When recoil-free γ-ray resonance absorption by iridium-193 in Co1 Ir1 Ti1 Zn1 (F-43m, cubic) is calculated with r²SCAN, the isomer shift against Ir metal (Ir) is 0.91 mm/s. We ran r²SCAN on recoil-free γ-ray resonance absorption by iridium-193 in Ge1 Ir1 Mg2 (P6<sub>3</sub>/mmc, hexagonal) and found that its isomer shift against Ir metal (Ir) is 0.34 mm/s.